Simulation summary

- Al2PtCu [Cmmm]: MACE-MPA-0 (machine-learned potential) cell volume V (8 atoms) 111.3 Å³, volume per atom 13.91 Å³
- Ge5S2Te3 [I4/mmm]: DFT (PBEsol) unit cell volume 466.1 Å³, number of formula units Z 2, volume per atom 23.30 Å³
- Co3HfSc2 [P4/mmm]: DFT (r2SCAN) volume of the conventional unit cell (Z = 1) 93.78 Å³
- AlVSrS4 [P4/nbm]: DFT (PBEsol) unit cell volume (Z = 2) 321.2 Å³, volume per atom 22.94 Å³
- MnCo2Zn4 [R-3m]: GAM volume of the unit cell (hexagonal axes, 21 atoms) 283.8 Å³
- cubic perovskite TiBaO3: DFT (PBE) cell volume V (Z = 1) 65.44 Å³, volume per atom 13.09 Å³
- Al [Fm-3m]: revTPSS unit-cell volume (4 atoms) 64.27 Å³
- Zr9C3As4N3 [R3m]: DFT (r2SCAN) volume of the unit cell (hexagonal axes) 862.4 Å³, number of atoms in the cell 57